Calculated properties

At the DFT-r2SCAN level, Zr2W7Cu3 [P4/mmm] shows a ΔHf of 0.01 eV per atom.
At the MS-PBEl level, Pt2CuAl2 [No. 156] shows a ΔHf of -0.73 eV per atom.
At the SevenNet-l3i5 (machine-learned potential) level, AgCu7 [No. 166] shows a ΔHf of 0.06 eV per atom.
At the r2SCAN+U level, Li2CeUF8 [No. 82] shows a ΔHf of -3.86 eV per atom.
According to DFT-HSE06, ZrScPd4Zn6 [No. 107] has a ΔHf of -0.56 eV per atom.
At the DFT-PBEsol level, TiVSi2 [No. 10] shows a ΔHf of -0.50 eV per atom.
At the DFT-HSE06 level, BeHgSi2As4 [No. 82] shows a ΔHf of -0.16 eV per atom.
According to r2SCAN+rVV10, C6H10Cl4N4Sn [No. 2] has a ΔHf of -0.29 eV per atom.
According to DFT-r2SCAN, Cd2HgMg2S4Se [No. 5] (C2 ordering, 50% unlike pairs) has a ΔHf of -0.90 eV per atom.
At the MACE-MPA-0 (machine-learned potential) level, TiSn3S8 [No. 166] shows a ΔHf of -0.59 eV per atom.
At the DFT-r2SCAN level, Nb2RuIr3 [No. 65] shows a ΔHf of -0.59 eV per atom.
According to DFT-r2SCAN, SrGeBr6 [No. 225] has a ΔHf of -1.15 eV per atom.
According to DFT-HSE06, RaPbSO6 [No. 149] has a ΔHf of -1.25 eV per atom.
At the MS0 level, Nb4C3N [No. 123] shows a ΔHf of -0.62 eV per atom.
According to r2SCAN+U, SrMnF6 [No. 166] has a ΔHf of -3.26 eV per atom.
According to optB88-vdW, TiNb3S4Se4 [No. 156] (remark: doubtful: it includes the strain energy of another functional's geometry) has a ΔHf of -1.13 eV per atom.